compound	space group	functional	remark	result
HfTaSe4	P2/m	PBE+D3(BJ)	-	unit cell volume (6 atoms) 134.3 Å³
zincblende BeSe	-	PET-OMAD-S (machine-learned potential)	-	unit cell volume (Z = 4) 135.1 Å³; volume per atom 16.89 Å³
MgZnSi2P4	I-4	r²SCAN+rVV10	-	unit cell volume (16 atoms) 315.5 Å³
Ba4GeBr10	I4/m	r2SCAN	-	unit cell volume (Z = 2) 1086 Å³; volume per atom 36.19 Å³
Zr3Ba8Sb4O24	I4/mmm, no. 139	r2SCAN	-	unit cell volume (78 atoms) 1143 Å³
VAgK2S4	Fddd, no. 70	SevenNet-l3i5 (machine-learned potential)	-	unit cell volume (Z = 8) 1750 Å³
Mn4O7	P-1, no. 2	r²SCAN+U	-	unit cell volume 220.2 Å³; number of formula units Z 2
AsI3	R-3	OFR2	it relaxed far from the starting structure	unit cell volume (hexagonal axes, 24 atoms) 885.8 Å³
GaPbSiH	P3m1, no. 156	r2SCAN	doubtful: it relaxed to a cell whose proportions differ from the given one's by over 8%	unit cell volume (4 atoms) 76.25 Å³; volume per atom 19.06 Å³
Ni2PdPt	I4/mmm, no. 139	SevenNet-0 (machine-learned potential)	-	unit cell volume (Z = 2) 106.8 Å³
CrZrP	Pnma, no. 62	PBEsol	-	unit cell volume (Z = 4) 173.2 Å³; volume per atom 14.43 Å³
TaNi	Pm-3m	r2SCAN	-	unit cell volume (Z = 1) 28.60 Å³; volume per atom 14.30 Å³